Computed values

| Crystal | Symmetry | Functional | E_inv (r2SCAN, negative for inverted bands) [eV] |
|---|---|---|---|
| rhombohedral PbSnTe2 | R-3m, rhombohedral | r2SCAN with spin-orbit coupling | 0.02 |
| rhombohedral Bi2Po2S | R-3m, rhombohedral | r2SCAN with spin-orbit coupling | -1.21 |
| Sb2TeCl | R-3m | r2SCAN with spin-orbit coupling | -0.08 |
| hexagonal Na4BiH | P-6, hexagonal | r2SCAN with spin-orbit coupling | 0.83 |
| tetragonal K2HgSnTe4 | I-42m, tetragonal | r2SCAN with spin-orbit coupling | 0.95 |